DFT results

Compound, Space group, Method, Result
Ba1 In2 Mg2 Sr2, "R-3m, #166", DFT (r2SCAN), ħω_p 1.73 eV; root-mean-square Fermi velocity 3.72 ×10⁵ m/s; product of electrical resistivity ρ and carrier mean free path λ 67.3 ×10⁻¹⁶ Ω m²; minimum plasma energy ħω_p 1.66 eV; maximum plasma energy ħω_p 1.76 eV; resistivity × MFP along the best axis 64.7 ×10⁻¹⁶ Ω m²
Ca2 Ge3 Zn2, "Cmcm, #63", DFT (r2SCAN), ħω_p 2.65 eV; root-mean-square Fermi velocity 4.66 ×10⁵ m/s; product of electrical resistivity ρ and carrier mean free path λ 37.9 ×10⁻¹⁶ Ω m²; minimum plasma energy ħω_p 1.92 eV; maximum plasma energy ħω_p 3.66 eV; resistivity × MFP along the best axis 22.6 ×10⁻¹⁶ Ω m²
Ni1 Sc3 Zr1, "C2/m, #12", DFT (r2SCAN), ħω_p 2.49 eV; root-mean-square Fermi velocity 2.14 ×10⁵ m/s; product of electrical resistivity ρ and carrier mean free path λ 18.3 ×10⁻¹⁶ Ω m²; minimum plasma energy ħω_p 1.93 eV; maximum plasma energy ħω_p 3.14 eV; resistivity × MFP along the best axis 12.2 ×10⁻¹⁶ Ω m²
Ba6 Br3 P1 Se2, "C2/m, #12", r2SCAN+rVV10, ħω_p 3.16 eV; root-mean-square Fermi velocity 6.40 ×10⁵ m/s; product of electrical resistivity ρ and carrier mean free path λ 32.3 ×10⁻¹⁶ Ω m²; minimum plasma energy ħω_p 2.93 eV; maximum plasma energy ħω_p 3.31 eV; resistivity × MFP along the best axis 30.1 ×10⁻¹⁶ Ω m²
Y2Fe2Al2C, C2/m, DFT (r2SCAN), ħω_p 2.38 eV; root-mean-square Fermi velocity 3.08 ×10⁵ m/s; product of electrical resistivity ρ and carrier mean free path λ 28.0 ×10⁻¹⁶ Ω m²; minimum plasma energy ħω_p 1.15 eV; maximum plasma energy ħω_p 3.34 eV; resistivity × MFP along the best axis 14.8 ×10⁻¹⁶ Ω m²
Mg3 Pd4 Ti1, "P4/mmm, #123", DFT (r2SCAN), ħω_p 4.85 eV; root-mean-square Fermi velocity 4.83 ×10⁵ m/s; product of electrical resistivity ρ and carrier mean free path λ 11.1 ×10⁻¹⁶ Ω m²; minimum plasma energy ħω_p 4.79 eV; maximum plasma energy ħω_p 4.89 eV; resistivity × MFP along the best axis 11.0 ×10⁻¹⁶ Ω m²
CaRh2Al8, Pbam, DFT (r2SCAN), ħω_p 2.76 eV; root-mean-square Fermi velocity 5.92 ×10⁵ m/s; product of electrical resistivity ρ and carrier mean free path λ 40.2 ×10⁻¹⁶ Ω m²; minimum plasma energy ħω_p 1.44 eV; maximum plasma energy ħω_p 4.25 eV; resistivity × MFP along the best axis 17.9 ×10⁻¹⁶ Ω m²
NiRh5Se8, F-43m, DFT (r2SCAN), ħω_p 2.30 eV; root-mean-square Fermi velocity 2.47 ×10⁵ m/s; product of electrical resistivity ρ and carrier mean free path λ 26.6 ×10⁻¹⁶ Ω m²
RuRhPt2, R3m, DFT (r2SCAN), ħω_p 7.46 eV; root-mean-square Fermi velocity 5.20 ×10⁵ m/s; product of electrical resistivity ρ and carrier mean free path λ 4.97 ×10⁻¹⁶ Ω m²; minimum plasma energy ħω_p 5.90 eV; maximum plasma energy ħω_p 8.12 eV; resistivity × MFP along the best axis 4.21 ×10⁻¹⁶ Ω m²
Ca2 Ga6 Ir1, "C2/m, #12", DFT (r2SCAN), ħω_p 3.58 eV; root-mean-square Fermi velocity 5.99 ×10⁵ m/s; product of electrical resistivity ρ and carrier mean free path λ 24.6 ×10⁻¹⁶ Ω m²; minimum plasma energy ħω_p 3.27 eV; maximum plasma energy ħω_p 3.80 eV; resistivity × MFP along the best axis 23.1 ×10⁻¹⁶ Ω m²
Ba2 Pt9 Sr1, "R-3m, #166", DFT (r2SCAN), ħω_p 2.85 eV; root-mean-square Fermi velocity 3.27 ×10⁵ m/s; product of electrical resistivity ρ and carrier mean free path λ 22.7 ×10⁻¹⁶ Ω m²; minimum plasma energy ħω_p 2.27 eV; maximum plasma energy ħω_p 3.10 eV; resistivity × MFP along the best axis 20.4 ×10⁻¹⁶ Ω m²
Ir7 Rh3, "C2/m, #12", DFT (r2SCAN), ħω_p 8.31 eV; root-mean-square Fermi velocity 6.18 ×10⁵ m/s; product of electrical resistivity ρ and carrier mean free path λ 4.74 ×10⁻¹⁶ Ω m²; minimum plasma energy ħω_p 7.66 eV; maximum plasma energy ħω_p 8.74 eV; resistivity × MFP along the best axis 4.34 ×10⁻¹⁶ Ω m²